Simulation summary

crystal & space group & system & method & formation enthalpy [eV] \\
\hline
Al3Co3Ti2 & P4mm & neutral cobalt-site vacancy (next to 2 Al, 6 Co and 4 Ti), 32-atom cell, chemical potentials of the pure elements & PET-OMat-S (machine-learned potential) & 1.44 \\